Calculated properties

We ran HSE06 on C6H12FeN8O8 (P-1) and found that its computed minimum vertical gap between the valence and conduction bands is 2.90 eV and its computed band gap including spin-orbit coupling is 2.88 eV.
We ran r²SCAN+rVV10 on C32H32N2O2 (P-1, no. 2) and found that its computed minimum vertical gap between the valence and conduction bands is 1.51 eV.
When MgCo2(PO4)2 (P21/c, no. 14) is calculated with HSE06, the computed minimum vertical gap between the valence and conduction bands is 4.94 eV.
When C12H44N4O16P4 (P-1, no. 2) is calculated with HSE06, the computed minimum vertical gap between the valence and conduction bands is 7.75 eV and the computed band gap including spin-orbit coupling is 7.75 eV.
We ran HSE06 on Ag7PS6 (P213) and found that its computed minimum vertical gap between the valence and conduction bands is 1.97 eV and its computed band gap including spin-orbit coupling is 1.91 eV.
We ran HSE06 on C5H4ClNO2 (P21/c, no. 14) and found that its computed minimum vertical gap between the valence and conduction bands is 3.62 eV and its computed band gap including spin-orbit coupling is 3.03 eV.
When CsRbBa2Hf2Ta2O12 (Cmcm, no. 63) is calculated with HSE06, the computed minimum vertical gap between the valence and conduction bands is 3.43 eV.
When ZnN2F2 (P-3m1, no. 164) is calculated with HSE06, the computed minimum vertical gap between the valence and conduction bands is 7.42 eV and the computed band gap including spin-orbit coupling is 7.36 eV.
When V3O5F3 (Cc, no. 9) is calculated with HSE06, the computed minimum vertical gap between the valence and conduction bands is 2.21 eV.
When CaCuNiF6 (P42nm) is calculated with HSE06, the computed minimum vertical gap between the valence and conduction bands is 4.27 eV.
We ran r²SCAN+rVV10 on NaInGe2Cl8 (P-1, no. 2) and found that its computed minimum vertical gap between the valence and conduction bands is 3.18 eV.
When LiAgSiF6 (P-31c) is calculated with HSE06, the computed minimum vertical gap between the valence and conduction bands is 5.40 eV and the computed band gap including spin-orbit coupling is 5.31 eV.
We ran r²SCAN+U on La2Mn2O7 (Fd-3m, no. 227) and found that its computed minimum vertical gap between the valence and conduction bands is 1.24 eV.
We ran HSE06 on K3Tb2YO6 (C2/m, no. 12) (remark: 4f levels left out) and found that its computed minimum vertical gap between the valence and conduction bands is 5.62 eV.
When MgNiSiO4 (Pnma, no. 62) is calculated with HSE06, the computed minimum vertical gap between the valence and conduction bands is 5.34 eV.
We ran HSE06 on TlCuNpTe3 (Cmcm, no. 63) and found that its computed minimum vertical gap between the valence and conduction bands is 1.29 eV.
We ran HSE06 on Tl2HgMnBr6 (P-1, no. 2) and found that its computed minimum vertical gap between the valence and conduction bands is 2.05 eV and its computed band gap including spin-orbit coupling is 2.04 eV.
We ran HSE06 on pyrochlore Ca2Ru2O7 and found that its computed minimum vertical gap between the valence and conduction bands is 0.85 eV.
When ZrSnO4 (P2/c, no. 13) is calculated with HSE06, the computed minimum vertical gap between the valence and conduction bands is 5.42 eV and the computed band gap including spin-orbit coupling is 5.25 eV.
We ran GW (G0W0@HSE06) on Ca3Zn2P4 (C2/m, no. 12) and found that its computed minimum vertical gap between the valence and conduction bands is 0.54 eV, its Z factor at the valence band edge is 0.76 and its quasiparticle residue at the bottom of the conduction band is 0.77.
We ran r²SCAN+U on Na2V2(PO4)(SO4)F3 (P42/m, no. 84) and found that its computed minimum vertical gap between the valence and conduction bands is 1.68 eV.
We ran HSE06 on CdZnS2 (I-42d, no. 122) and found that its computed minimum vertical gap between the valence and conduction bands is 2.64 eV and its computed band gap including spin-orbit coupling is 2.63 eV.
We ran HSE06 on Sr2MoO5 (P1, no. 1) and found that its computed minimum vertical gap between the valence and conduction bands is 3.32 eV and its computed band gap including spin-orbit coupling is 3.19 eV.
When Na6MgTi3Si2O8(PO4)4 (P1) is calculated with r²SCAN+rVV10, the computed minimum vertical gap between the valence and conduction bands is 3.12 eV.